Simulation summary

Q: What does r2SCAN+U give for MgFeF₄ (C2/c)?
A: The ΔHf is -3.14 eV per atom.

Task: estimate the r2SCAN+rVV10 result for SmSeCl (Pmmn).
Answer: ΔHf -2.39 eV per atom